Calculated properties

Crystal; Symmetry; Case; Method; Mg intercalation capacity [mAh/g]
MnScTi4Se12 (manganese scandium titanium selenide); P-31m; element: Mg; r2SCAN+rVV10; 42